CmOBr in P4/nmm by r2SCAN+rVV10 => unit cell volume 122.3 Å³, number of atoms in the cell 6